Calculated properties

We ran PBEsol on HSE06 bands on hole carriers in delafossite copper indium oxide (R$\bar{3}$m, no. 166) (remark: The power factor isn't converged with the carriers' mesh of wavevectors) and found that its highest phonon energy is 87 meV.
We ran PBEsol + SOC on Sr$_{2}$PdPt$_{2}$ (Immm, no. 71) and found that its highest phonon energy is 25 meV.
When CuAl (P2$_{1}$/m, no. 11) is calculated with r²SCAN, the highest phonon energy is 49 meV.
When Ni$_{2}$Ga$_{3}$ (P$\bar{3}$m1, no. 164) is calculated with r²SCAN, the highest phonon energy is 35 meV.
When AlB2-type HfB2 (P6/mmm) is calculated with r²SCAN, the highest phonon energy is 100 meV.
When negative charge carriers (e⁻) in rhombohedral barium titanium oxide is calculated with PBEsol on HSE06 bands + SOC, the highest phonon energy is 94 meV.
When YIrAl$_{5}$ (P4/mmm, no. 123) is calculated with PBEsol + SOC, the highest phonon energy is 50 meV.